DFT results

| crystal | space group | theory | atomic volume [Å^3/atom] |
|---|---|---|---|
| Ni₂W₂Si₃Ge | P4mm | HSE06 | 13.0 |
| Sr2PtO4 | Cmmm | r2SCAN | 16.9 |